DFT results

crystal, space group, theory, avg. distance from Mo to its 6 NNs [angstrom]
CrMo3N6Ta2, "C2/m, #12", r2SCAN, 2.198